Simulation summary

formula & space group & case & theory & result \\
\hline
rhombohedral CoGeF6 & R-3 & temp. 600 K & r2SCAN+U & 50% quantile of the κ_L-weighted phonon frequency distribution 64 cm⁻¹; 90% quantile of the κ_L-weighted phonon frequency distribution 192 cm⁻¹ \\
cubic Ga4AsP3 & P-43m & temp. 600 K & r²SCAN & 50% quantile of the κ_L-weighted phonon frequency distribution 60 cm⁻¹; 90% quantile of the κ_L-weighted phonon frequency distribution 116 cm⁻¹ \\
orthorhombic MgBa2P2 & Cmc2_1 & temp. 600 K & r2SCAN+rVV10 & 50% quantile of the κ_L-weighted phonon frequency distribution 43 cm⁻¹; 90% quantile of the κ_L-weighted phonon frequency distribution 166 cm⁻¹ \\
monoclinic ZnSr2SbP & P2_1/m & temp. 300 K & r2SCAN+rVV10 & 50% quantile of the κ_L-weighted phonon frequency distribution 43 cm⁻¹; 90% quantile of the κ_L-weighted phonon frequency distribution 102 cm⁻¹ \\
monoclinic NbYbSr2O6 & P2_1/c & temp. 300 K & r²SCAN & 50% quantile of the κ_L-weighted phonon frequency distribution 59 cm⁻¹; 90% quantile of the κ_L-weighted phonon frequency distribution 157 cm⁻¹ \\
orthorhombic GaScCaS4 & Imma & temp. 600 K & r²SCAN & 50% quantile of the κ_L-weighted phonon frequency distribution 57 cm⁻¹; 90% quantile of the κ_L-weighted phonon frequency distribution 149 cm⁻¹ \\
rhombohedral VSb3Se8 & R-3m & temp. 600 K & r2SCAN+rVV10 & 50% quantile of the κ_L-weighted phonon frequency distribution 39 cm⁻¹; 90% quantile of the κ_L-weighted phonon frequency distribution 88 cm⁻¹ \\
Er2Ru2O7 & Fd-3m & at 600 K & r²SCAN & 50% quantile of the κ_L-weighted phonon frequency distribution 50 cm⁻¹; 90% quantile of the κ_L-weighted phonon frequency distribution 256 cm⁻¹ \\
orthorhombic Ca5Sb2Te2 & Cmce & temp. 300 K & r2SCAN+rVV10 & 50% quantile of the κ_L-weighted phonon frequency distribution 35 cm⁻¹; 90% quantile of the κ_L-weighted phonon frequency distribution 110 cm⁻¹ \\
tetragonal VTe & P4/nmm & temp. 300 K & r2SCAN+rVV10 & 50% quantile of the κ_L-weighted phonon frequency distribution 47 cm⁻¹; 90% quantile of the κ_L-weighted phonon frequency distribution 211 cm⁻¹ \\
monoclinic CuSi2P3 & Cc & temp. 600 K & r²SCAN & 50% quantile of the κ_L-weighted phonon frequency distribution 50 cm⁻¹; 90% quantile of the κ_L-weighted phonon frequency distribution 131 cm⁻¹ \\
monoclinic BaPdP2O8 & C2/m & temp. 300 K & r²SCAN & 90% quantile of the κ_L-weighted phonon frequency distribution 331 cm⁻¹ \\
hexagonal GaNiNd3S7 & P6_3 & temp. 300 K & r²SCAN & 50% quantile of the κ_L-weighted phonon frequency distribution 36 cm⁻¹; 90% quantile of the κ_L-weighted phonon frequency distribution 88 cm⁻¹ \\
rhombohedral PdGeF6 & R-3 & temp. 300 K & r²SCAN & 50% quantile of the κ_L-weighted phonon frequency distribution 45 cm⁻¹; 90% quantile of the κ_L-weighted phonon frequency distribution 93 cm⁻¹ \\
rhombohedral FeCuLa2O6 & R-3 & temp. 300 K & r2SCAN+U & 50% quantile of the κ_L-weighted phonon frequency distribution 115 cm⁻¹; 90% quantile of the κ_L-weighted phonon frequency distribution 458 cm⁻¹ \\
Rb2MnCl6 & Fm-3m & at 300 K & r2SCAN+U+rVV10 & 50% quantile of the κ_L-weighted phonon frequency distribution 37 cm⁻¹; 90% quantile of the κ_L-weighted phonon frequency distribution 75 cm⁻¹ \\
trigonal IrRhLaO6 & P-31c & temp. 300 K & r²SCAN & 50% quantile of the κ_L-weighted phonon frequency distribution 63 cm⁻¹; 90% quantile of the κ_L-weighted phonon frequency distribution 172 cm⁻¹ \\
tetragonal FeCu2SiSe4 & I-42m & temp. 300 K & r²SCAN & 50% quantile of the κ_L-weighted phonon frequency distribution 32 cm⁻¹; 90% quantile of the κ_L-weighted phonon frequency distribution 80 cm⁻¹ \\
rhombohedral SmKS2 & R-3m & temp. 600 K & r2SCAN+rVV10 & 50% quantile of the κ_L-weighted phonon frequency distribution 65 cm⁻¹; 90% quantile of the κ_L-weighted phonon frequency distribution 125 cm⁻¹ \\
rhombohedral NdKS2 & R-3m & temp. 300 K & r2SCAN+rVV10 & 50% quantile of the κ_L-weighted phonon frequency distribution 65 cm⁻¹; 90% quantile of the κ_L-weighted phonon frequency distribution 125 cm⁻¹ \\
monoclinic TiCaO3 & P2_1/c & temp. 600 K & r²SCAN & 50% quantile of the κ_L-weighted phonon frequency distribution 72 cm⁻¹; 90% quantile of the κ_L-weighted phonon frequency distribution 316 cm⁻¹ \\
WTeSe & P-3m1 & at 300 K & r2SCAN+rVV10 & 50% quantile of the κ_L-weighted phonon frequency distribution 60 cm⁻¹; 90% quantile of the κ_L-weighted phonon frequency distribution 98 cm⁻¹ \\
orthorhombic SnCrAgSe2S2 & Imm2 & temp. 600 K & r²SCAN & 50% quantile of the κ_L-weighted phonon frequency distribution 32 cm⁻¹; 90% quantile of the κ_L-weighted phonon frequency distribution 94 cm⁻¹ \\
rhombohedral WTe2 & R3m & temp. 600 K & r2SCAN+rVV10 & 50% quantile of the κ_L-weighted phonon frequency distribution 47 cm⁻¹; 90% quantile of the κ_L-weighted phonon frequency distribution 87 cm⁻¹ \\
LaI3 & Cmcm & at 300 K & r2SCAN+rVV10 & 50% quantile of the κ_L-weighted phonon frequency distribution 32 cm⁻¹; 90% quantile of the κ_L-weighted phonon frequency distribution 94 cm⁻¹ \\
triclinic CrGa2S4 & P-1 & temp. 600 K & r2SCAN+rVV10 & 50% quantile of the κ_L-weighted phonon frequency distribution 66 cm⁻¹; 90% quantile of the κ_L-weighted phonon frequency distribution 123 cm⁻¹ \\
rhombohedral BaNi2P2O8 & R-3 & temp. 600 K & r2SCAN+U & 50% quantile of the κ_L-weighted phonon frequency distribution 75 cm⁻¹; 90% quantile of the κ_L-weighted phonon frequency distribution 269 cm⁻¹ \\
D03 CoFe3 & Fm-3m & temp. 300 K & r²SCAN & 50% quantile of the κ_L-weighted phonon frequency distribution 187 cm⁻¹; 90% quantile of the κ_L-weighted phonon frequency distribution 254 cm⁻¹ \\
monoclinic BeLiN & P2_1/c & temp. 600 K & r²SCAN & 50% quantile of the κ_L-weighted phonon frequency distribution 164 cm⁻¹; 90% quantile of the κ_L-weighted phonon frequency distribution 581 cm⁻¹ \\
monoclinic Zn3Se2S & Cc & temp. 300 K & r²SCAN & 50% quantile of the κ_L-weighted phonon frequency distribution 38 cm⁻¹; 90% quantile of the κ_L-weighted phonon frequency distribution 83 cm⁻¹ \\
B11 AgTi & P4/nmm & temp. 300 K & r²SCAN & 50% quantile of the κ_L-weighted phonon frequency distribution 112 cm⁻¹; 90% quantile of the κ_L-weighted phonon frequency distribution 230 cm⁻¹ \\
G-La2Si2O7 & P21/c & at 600 K & r²SCAN & 50% quantile of the κ_L-weighted phonon frequency distribution 53 cm⁻¹; 90% quantile of the κ_L-weighted phonon frequency distribution 496 cm⁻¹ \\